Calculated properties

## Cu$_{5}$Ge$_{2}$Se$_{7}$ in C2, no. 5
r2SCAN results
bulk modulus B$_{0}$: 70 GPa

## Cd$_{3}$Pd$_{3}$Zn$_{2}$ in Immm, no. 71
PET-MAD-S 1.6 (machine-learned potential) results
bulk modulus B$_{0}$: 107 GPa

## C$_{12}$H$_{11}$N$_{3}$O$_{2}$ in P$\bar{1}$, no. 2
r2SCAN+rVV10 results
bulk modulus B$_{0}$: 13 GPa

## LaTiAsO$_{6}$ in P6$_{3}$22, no. 182
r2SCAN+U results
bulk modulus B$_{0}$: 157 GPa